{"compound": "monoclinic sodium metathioantimonite", "space_group": "C2/c, no. 15", "method": "PET-OMAD-S+D3(BJ) (machine-learned potential)", "cell volume V [Å³]": 343.6, "number of atoms in the cell": 16, "volume per atom [Å³]": 21.48}
{"compound": "Cu3FeS4", "space_group": "I-42m, no. 121", "method": "r2SCAN meta-GGA", "conventional cell volume [Å³]": 281.9, "number of atoms in the cell": 16, "volume per atom [Å³]": 17.62}
{"compound": "Y2TaNbSn2", "space_group": "P-4m2, no. 115", "method": "r2SCAN meta-GGA", "conventional cell volume [Å³]": 143.3, "number of formula units Z": 1, "volume per atom [Å³]": 23.89}
{"compound": "NiSi2 (nickel disilicide)", "space_group": "Fm-3m, no. 225", "method": "vdW-DF-C09", "cell volume (12 atoms) [Å³]": 159.8}
{"compound": "V2MoAl", "space_group": "P42/mmc, no. 131", "method": "DFT-LDA", "volume of the conventional unit cell (8 atoms) [Å³]": 109.2, "volume per atom [Å³]": 13.65}
{"compound": "MnIr4", "space_group": "I4/m, no. 87", "method": "r2SCAN meta-GGA", "remark": "not the ground state", "volume of the conventional unit cell [Å³]": 140.5, "number of atoms in the cell": 10}
{"compound": "MoCo3", "space_group": "Pmmn, no. 59", "method": "GGA-PBEsol", "conventional cell volume (8 atoms) [Å³]": 89.16}
{"compound": "MnRh2Pd6", "space_group": "C2/m, no. 12", "method": "MACE-MPA-0 (machine-learned potential)", "remark": "not the ground state", "cell volume V (Z = 2) [Å³]": 270.3}
{"compound": "V4Ni2Pd", "space_group": "Cmmm", "method": "MACE-MPA-0 (machine-learned potential)", "unit cell volume (14 atoms) [Å³]": 181.3}
{"compound": "Cs2CaClI3", "space_group": "Immm, no. 71", "method": "MACE-MPA-0 (machine-learned potential)", "unit cell volume [Å³]": 667.7, "number of atoms in the cell": 14}
{"compound": "CaCl2 (calcium dichloride)", "space_group": "Fm-3m, no. 225", "method": "MACE-MPA-0 (machine-learned potential)", "cell volume [Å³]": 307.5, "number of atoms in the cell": 12}
{"compound": "MgTa2O6 (magnesium ditantalate)", "space_group": "Imm2, no. 44", "method": "WC", "unit cell volume [Å³]": 217.7, "number of atoms in the cell": 18}
{"compound": "SrCaVO4", "space_group": "I4mm, no. 107", "method": "PET-OMat-S (machine-learned potential)", "unit cell volume (Z = 2) [Å³]": 185.0}
{"compound": "Sb3AlP4", "space_group": "Pmm2, no. 25", "method": "GGA-PBE", "volume of the unit cell (Z = 1) [Å³]": 181.3}
{"compound": "wurtzite CdTe", "space_group": "P63mc", "method": "Stillinger-Weber (force field)", "volume of the conventional unit cell [Å³]": 135.9, "number of atoms in the cell": 4, "volume per atom [Å³]": 33.97}
{"compound": "Li3CrN2", "space_group": "Ibam", "method": "r2SCAN meta-GGA", "cell volume [Å³]": 222.0, "number of atoms in the cell": 24}
{"compound": "Mg2ZrVN4", "space_group": "P2/m, no. 10", "method": "SevenNet-0 (machine-learned potential)", "volume of the unit cell [Å³]": 85.49, "number of formula units Z": 1, "volume per atom [Å³]": 10.69}
{"compound": "Ca4PbO5", "space_group": "I4, no. 79", "method": "HSE06 hybrid DFT", "unit cell volume [Å³]": 293.4, "number of atoms in the cell": 20}
{"compound": "Ba2TiSnO6", "space_group": "Pmm2, no. 25", "method": "PET-OMat-S (machine-learned potential)", "volume of the conventional unit cell (10 atoms) [Å³]": 140.9}
{"compound": "Mg2Ta2O7", "space_group": "C2/m, no. 12", "method": "SevenNet-0 (machine-learned potential)", "conventional cell volume (22 atoms) [Å³]": 308.5, "volume per atom [Å³]": 14.02}
{"compound": "Ti5Ru3", "space_group": "P4/mmm", "method": "GGA-PBEsol", "conventional cell volume (8 atoms) [Å³]": 116.7, "volume per atom [Å³]": 14.59}
{"compound": "WIr2Co", "space_group": "Amm2, no. 38", "method": "MACE-MPA-0 (machine-learned potential)", "volume of the unit cell (Z = 4) [Å³]": 221.2}
{"compound": "Ruddlesden-Popper dibarium stannate", "method": "rigid-ion Morse (force field)", "unit cell volume (Z = 2) [Å³]": 229.1}
{"compound": "YSc2Al2N5", "space_group": "R3m, no. 160", "method": "r2SCAN meta-GGA", "unit cell volume (hexagonal axes, 30 atoms) [Å³]": 323.7}
{"compound": "NaTaN2", "space_group": "I-42d, no. 122", "method": "MS-B86bl", "unit cell volume (Z = 4) [Å³]": 256.2}
{"compound": "HfV3P2", "space_group": "I4mm, no. 107", "method": "PET-OMat-S (machine-learned potential)", "unit cell volume (Z = 2) [Å³]": 168.4}
{"compound": "La2Pd4Al3Si", "space_group": "P-4m2", "method": "rMS-RPBEl", "cell volume V [Å³]": 193.6, "number of atoms in the cell": 10}
{"compound": "beta-Li3N", "space_group": "P63/mmc", "method": "r2SCAN meta-GGA", "conventional cell volume [Å³]": 67.48, "number of formula units Z": 2}
{"compound": "Hf2Zr2NbN5", "space_group": "Imm2", "method": "GGA-PBEsol", "unit-cell volume (20 atoms) [Å³]": 227.6, "volume per atom [Å³]": 11.38}
{"compound": "Sr2GdMoO6", "space_group": "P21/c", "method": "HSE06 hybrid DFT", "volume of the unit cell [Å³]": 282.0, "number of formula units Z": 2}
{"compound": "CsTlCu2O2", "space_group": "Imm2, no. 44", "method": "r2SCAN+U", "volume of the unit cell [Å³]": 528.2, "number of formula units Z": 4}
{"compound": "PdNi2Sn4", "space_group": "C2/m", "method": "GGA-PBEsol", "conventional cell volume [Å³]": 257.9, "number of atoms in the cell": 14, "volume per atom [Å³]": 18.42}